When AgCs₃O [P6₃/mmc, no. 194] is calculated with DFT-LDA, the volume of the conventional unit cell (Z = 2) is 352.7 Å³.

When SrNiSi3 [Fmm2] is calculated with HSE, the volume of the conventional unit cell (20 atoms) is 338.0 Å³.

When CrB₆O₁₂ [R-3, no. 148] is calculated with r²SCAN+rVV10, the volume of the conventional unit cell (hexagonal axes, Z = 3) is 542.6 Å³.

When CoYGe₂ [Cmcm, no. 63] is calculated with PET-OMat-S (machine-learned potential), the volume of the conventional unit cell (16 atoms) is 285.8 Å³ and the volume per atom is 17.86 Å³.

We ran rev-vdW-DF2 on MgSnS₂ [P-6m2, no. 187] and found that its volume of the conventional unit cell (8 atoms) is 234.1 Å³.

We ran r²SCAN on MgCsSb [P4/nmm, no. 129] and found that its volume of the conventional unit cell is 220.1 Å³ and its number of atoms in the cell is 6.

When yttrium niobate [Cmmm, no. 65] is calculated with SCAN+rVV10, the volume of the conventional unit cell (Z = 2) is 157.6 Å³.

We ran GGA-PBEsol on Zn₂MgO₃ [C2, no. 5] and found that its volume of the conventional unit cell (Z = 4) is 284.3 Å³.

When TaSbO₃ [P-1, no. 2] is calculated with r²SCAN+D4, the volume of the conventional unit cell (20 atoms) is 367.4 Å³ and the volume per atom is 18.37 Å³.

When Ni₄CoSi₁₀ [Immm, no. 71] is calculated with GGA-PBEsol, the volume of the conventional unit cell (30 atoms) is 385.4 Å³ and the volume per atom is 12.85 Å³.

We ran r²SCAN on Sn₃MgSc₂ [C2/c, no. 15] and found that its volume of the conventional unit cell (24 atoms) is 550.1 Å³.

We ran GGA-PBEsol on PtRbO₆I [P312, no. 149] and found that its volume of the conventional unit cell (9 atoms) is 148.8 Å³.

When vacancy-ordered double perovskite cesium hexabromostannate [Fm-3m, no. 225] is calculated with r²SCANh, the volume of the conventional unit cell (Z = 4) is 1322 Å³.

When RbNaIn2Te4 [P4/nbm] is calculated with r²SCAN, the volume of the conventional unit cell is 555.5 Å³ and the number of formula units Z is 2.

We ran r²SCAN on CdCaN [P4/nmm, no. 129] and found that its volume of the conventional unit cell (6 atoms) is 105.3 Å³.

We ran r²SCAN on Ta₂MgEu₃O₉ [P-3m1, no. 164] and found that its volume of the conventional unit cell (15 atoms) is 191.2 Å³.

We ran GGA-PBEsol on cobalt monosilicide [Fm-3m, no. 225] and found that its volume of the conventional unit cell is 97.98 Å³ and its number of formula units Z is 4.

When Hf₂N₂O [I4/mmm, no. 139] is calculated with GGA-PBE, the volume of the conventional unit cell is 172.6 Å³ and the number of atoms in the cell is 10.

When TiTa2Se4 [C2/m] is calculated with GGA-PBEsol, the volume of the conventional unit cell (Z = 2) is 267.4 Å³.

When quartz-type germania is calculated with GGA-PBE, the volume of the conventional unit cell (Z = 3) is 129.3 Å³ and the volume per atom is 14.36 Å³.

We ran PET-OMAD-S (machine-learned potential) on alpha-CsCl [Pm-3m] and found that its volume of the conventional unit cell (2 atoms) is 67.08 Å³.

When bismuth(III) sulfide [R-3m, no. 166] is calculated with r²SCAN+D4, the volume of the conventional unit cell (hexagonal axes) is 394.5 Å³ and the number of formula units Z is 3.

When CdPb5S2Se4 [P1] is calculated with GGA-PBEsol, the volume of the conventional unit cell (12 atoms) is 320.9 Å³.

When brownmillerite-type dicalcium aluminate is calculated with MACE-MPA-0 (machine-learned potential), the volume of the conventional unit cell is 419.4 Å³ and the number of atoms in the cell is 36.

We ran vdW-DF-cx on BAl₃P₂As₂ [Cmm2, no. 35] and found that its volume of the conventional unit cell (16 atoms) is 314.4 Å³.

When Ru₂SrBaO₆ [Imm2, no. 44] is calculated with MACE-MPA-0 (machine-learned potential), the volume of the conventional unit cell is 260.2 Å³, the number of formula units Z is 2 and the volume per atom is 13.01 Å³.

We ran MACE-MPA-0 (machine-learned potential) on fluorite-type Sn₂Pt and found that its volume of the conventional unit cell is 282.3 Å³ and its number of atoms in the cell is 12.

When ZnNaAs [P4/nmm, no. 129] is calculated with HSE, the volume of the conventional unit cell (6 atoms) is 123.1 Å³.

We ran RPBE on IrLaSi₃ [I4mm, no. 107] and found that its volume of the conventional unit cell (Z = 2) is 186.3 Å³.

When Nb₂Hf₂CN₃ [Cmmm, no. 65] is calculated with GAM, the volume of the conventional unit cell (Z = 2) is 183.3 Å³ and the volume per atom is 11.46 Å³.

When VNb₅ [Cmmm, no. 65] is calculated with HSE12+SOC (remark: doubtful: it relaxed to a cell whose proportions differ from the given one's by over 8%), the volume of the conventional unit cell is 205.4 Å³ and the number of formula units Z is 2.

We ran mBEEF on titanium orthosilicate [I-4, no. 82] and found that its volume of the conventional unit cell is 241.9 Å³ and its number of atoms in the cell is 12.